DFT results

tetragonal intermetallic Nb2FePd(110) (space group P4/mmm, #123), 7.9 Å slab
functional: TM
work function: 4.19 eV

W2NiRu (space group Cmcm), (010) surface, no spin
functional: r2SCAN meta-GGA
work function: 4.93 eV

hexagonal barium niobium sulfide (BaNbS3) (space group P63/mmc, #194), (10-10) surface
functional: r2SCAN meta-GGA
work function: 3.35 eV

monoclinic rubidium scandium sulfide (Rb3Sc8S12) (space group C2/m, #12), (13-3) surface
functional: r2SCAN meta-GGA
work function: 2.75 eV

orthorhombic C1 Ge1 Ti3(130) (space group Cmcm, #63), top layer Ge, then 3 Ti
functional: r2SCAN meta-GGA
work function: 4.20 eV

monoclinic intermetallic YNiAu(001) (space group P21/c, #14), 6.8 Å slab
functional: DFT (PBEsol)
work function: 3.91 eV

La3InB (space group Pm-3m), (111) surface, ending in B over La3In
functional: r2SCAN meta-GGA
work function: 3.85 eV

Ca2AuIn8 (space group P4/mmm), (113) surface
functional: r2SCAN meta-GGA
work function: 3.80 eV